{"compound": "copper beryllium fluoride CuBeF4", "space_group": "Pnma", "method": "r2SCAN+rVV10", "unit cell volume [Å³]": 261.6, "number of atoms in the cell": 24}
{"compound": "ordered CoNiAs0.5P1.5", "space_group": "Pmm2", "method": "PBE", "unit cell volume [Å³]": 101.9, "number of atoms in the cell": 8, "volume per atom [Å³]": 12.73}
{"compound": "lutetium iron germanide LuFe4Ge2", "space_group": "Pnnm", "method": "r2SCAN", "unit cell volume (Z = 2) [Å³]": 204.8}
{"compound": "Al5P2AsSb2", "space_group": "I-4m2", "method": "LDA", "unit cell volume [Å³]": 476.2, "number of formula units Z": 2}
{"compound": "Ga2SeS", "space_group": "P-6m2", "method": "MACE-MPA-0+D3(BJ) (machine-learned potential)", "unit cell volume [Å³]": 188.2, "number of formula units Z": 2}
{"compound": "TaNbAsBi", "space_group": "Pc", "method": "OFR2", "unit cell volume [Å³]": 159.5, "number of atoms in the cell": 8}
{"compound": "Ag-Cu-Sn compound AgCu2Sn", "space_group": "Pm", "method": "PET-OMAD-S (machine-learned potential)", "unit cell volume [Å³]": 122.7, "number of formula units Z": 2}
{"compound": "Zn2SnO4", "space_group": "Cmmm", "method": "CAM-B3LYP", "unit cell volume [Å³]": 164.9, "number of formula units Z": 2}
{"compound": "La4H3F9", "space_group": "Cm", "method": "PET-MAD-S 1.6 (machine-learned potential)", "unit cell volume (32 atoms) [Å³]": 432.4, "volume per atom [Å³]": 13.51}
{"compound": "tungsten sulfide W3S8", "space_group": "Cmmm", "method": "PET-OMAD-S (machine-learned potential)", "unit cell volume [Å³]": 445.0, "number of formula units Z": 2, "volume per atom [Å³]": 20.23}
{"compound": "thallium osmium oxide TlOsO3", "space_group": "P6_3/mmc", "method": "r2SCAN", "unit cell volume (20 atoms) [Å³]": 279.4}
{"compound": "Ti2FeIr2CuGa2", "space_group": "P-4m2", "method": "MACE-MPA-0 (machine-learned potential)", "unit cell volume (8 atoms) [Å³]": 109.9}
{"compound": "Ba-Au-In compound Ba2AuIn3", "space_group": "Cm", "method": "r2SCAN+SOC", "unit cell volume [Å³]": 371.1, "number of formula units Z": 2}
{"compound": "Cd(OH)F", "space_group": "Pnma", "method": "r2SCAN+rVV10", "unit cell volume [Å³]": 187.7, "number of atoms in the cell": 16, "volume per atom [Å³]": 11.73}
{"compound": "Mn-Co-Ga compound Mn3Co4Ga", "space_group": "Im-3m", "method": "r2SCAN", "unit cell volume [Å³]": 183.2, "number of formula units Z": 2, "volume per atom [Å³]": 11.45}
{"compound": "scandium bismuth selenide Sc3Bi2Se", "space_group": "C2/m", "method": "SevenNet-l3i5 (machine-learned potential)", "unit cell volume [Å³]": 296.3, "number of atoms in the cell": 12}
{"compound": "Pt3Ge", "space_group": "I4/mcm", "method": "r2SCAN+SOC", "unit cell volume [Å³]": 244.1, "number of atoms in the cell": 16}
{"compound": "Si6GeC3Sn2", "space_group": "P1", "method": "PBEsol", "unit cell volume [Å³]": 207.3, "number of formula units Z": 1}
{"compound": "B2 HfRu", "space_group": "Pm-3m", "method": "r2SCAN", "unit cell volume [Å³]": 33.71, "number of atoms in the cell": 2}
{"compound": "Y2ScInN4", "space_group": "Cccm", "method": "PBE", "unit cell volume [Å³]": 433.9, "number of formula units Z": 4}
{"compound": "Nb-W-Co compound Nb5WCo4", "space_group": "P4/mmm", "method": "HISS", "unit cell volume [Å³]": 143.9, "number of atoms in the cell": 10}
{"compound": "Cu-Al compound CuAl4", "space_group": "I4/mmm", "method": "SCAN", "unit cell volume [Å³]": 148.2, "number of atoms in the cell": 10, "volume per atom [Å³]": 14.82}
{"compound": "ordered HgTe0.25Se0.25S0.5", "space_group": "Cm", "method": "r2SCAN", "remark": "doubtful", "unit cell volume [Å³]": 467.2, "number of atoms in the cell": 16}
{"compound": "Ba3Sb2P4", "space_group": "P2_1/m", "method": "r2SCAN", "unit cell volume [Å³]": 609.8, "number of atoms in the cell": 18, "volume per atom [Å³]": 33.88}